Compound	Symmetry	System	Method	Remark	Formation energy (EF = Eg/2) [eV]
delafossite AgAlO2	R-3m	interstitial Al, in equilibrium with the phases into which the crystal would decompose	r2SCAN with HSE06 band edges	further charges may be stable	7.68
Pb2ZrTiO6	R3m	Tl on Pb's site, site 3a at 0 0 0, in the growth that favours it most	r2SCAN with HSE06 band edges	-	-0.04
Ag2ZnGeSe4	No. 82	Li_Zn, at the defect's most favorable μ limit	r2SCAN with HSE06 band edges	-	0.17
Ba4Hf3O10	No. 139	F_O, at (0, 0, 0.21), Wyckoff 4e, for the growth condition that minimizes the defect's E_f	r2SCAN with HSE06 band edges	-	-1.01